DFT results

CdZn4SeTe4 (No. 8) | r2SCAN meta-GGA | shortest Zn–neighbor distance in the first coordination shell 2.457 Å | longest Zn–neighbour distance in the first coordination sphere 2.649 Å